1. Zr₆CrSi₂ in P6̄2m, #189: r²SCAN energy above the convex hull 136 meV atom⁻¹, energy of cohesion 5.63 eV/atom, DOS at the Fermi level 0.79 per eV per atom, bare Sommerfeld coefficient 16.83 mJ/(mol K²), density ρ 6.07 g cm⁻³
2. CsPt in P6₃/mmc, #194: r²SCAN, harmonic ratio of the frequencies just above and just below the lowest phonon gap in r2SCAN (1 for a gapless spectrum) 1, zero-point energy (r2SCAN) 12.7 meV atom⁻¹, r2SCAN vibrational entropy at 298 K 116.2 J/(mol K)
3. Zr₂SbSe₆ in C2/m, #12: r²SCAN+rVV10 energy above the convex hull 56 meV atom⁻¹, energy of cohesion 4.53 eV/atom, DOS at the Fermi level 0.25 per eV per atom, bare Sommerfeld coefficient 5.31 mJ/(mol K²), density ρ 5.39 g cm⁻³, spin-orbit-corrected formation energy per atom -1.083 eV/atom
4. CuFe₃Cr₈S₁₆ in P4̄m2, #115: r²SCAN energy above the convex hull 0.0 meV atom⁻¹, energy of cohesion 4.26 eV/atom, DOS at the Fermi level 0.29 per eV per atom, bare Sommerfeld coefficient 19.3 mJ/(mol K²), density ρ 3.93 g cm⁻³
5. SrNi₃Zn₉ in C2/m, #12: r²SCAN energy above the convex hull 44 meV atom⁻¹, energy of cohesion 2.44 eV/atom, DOS at the Fermi level 0.38 per eV per atom, bare Sommerfeld coefficient 11.6 mJ/(mol K²), density ρ 7.44 g cm⁻³
6. amorphous Ge25Si8S34Se33: r²SCAN+rVV10 (remark: a learned potential made the glass) vibrational contribution to the entropy at room temperature 4.08 k_B per atom, zero-point energy 38.8 meV atom⁻¹
7. Co₂S in Cmcm, #63, at 8 GPa: PBEsol+DMFT electronic specific heat coefficient Cel/T 7.344 mJ/(mol K²)
8. InAl₄S₇ in Pmn2₁, #31: r²SCAN 50 K vibrational entropy 36 J/(mol K), 100 K vibrational entropy 103 J/(mol K), 200 K vibrational entropy 224 J/(mol K), 298 K vibrational entropy 319 J/(mol K), 600 K vibrational entropy 511 J/(mol K), 1000 K vibrational entropy 660 J/(mol K)
9. PdAu5Ni4 in Cmmm: PBEsol+DMFT electronic specific heat coefficient Cel/T 106.6 mJ/(mol K²)
10. ZrTl in P4/mmm, #123: r²SCAN energy above the convex hull 0.0 meV atom⁻¹, energy of cohesion 4.05 eV/atom, DOS at the Fermi level 0.58 per eV per atom, bare Sommerfeld coefficient 2.72 mJ/(mol K²), density ρ 10.9 g cm⁻³, spin-orbit-corrected formation energy per atom -0.215 eV/atom
11. La2IrZnIn in P21/m: r²SCAN energy above the convex hull 47 meV atom⁻¹, energy of cohesion 4.41 eV/atom, DOS at the Fermi level 0.56 per eV per atom, bare Sommerfeld coefficient 6.60 mJ/(mol K²), density ρ 8.38 g cm⁻³, spin-orbit-corrected formation energy per atom -0.629 eV/atom
12. silver hexafluoroantimonate (AgSbF₆) in R3̄, #148: r²SCAN 50 K vibrational entropy 52.8 J/(mol K), 100 K vibrational entropy 106.4 J/(mol K), 200 K vibrational entropy 190.4 J/(mol K), 298 K vibrational entropy 252.8 J/(mol K), 600 K vibrational entropy 378.4 J/(mol K), 1000 K vibrational entropy 476.8 J/(mol K)